Compound, Symmetry, Functional, Permittivity at 633 nm (ε1), Permittivity at 633 nm (ε2)
ScPdZn, P-62m, r²SCAN, -8.1, 18